First-principles data

* LaPtAg2 [Cmcm, no. 63]: r2SCAN DOS at the Fermi level 0.37 per eV per atom
* Ca11SnSb9 [Iba2]: r2SCAN+rVV10 DOS at the Fermi level 0.32 per eV per atom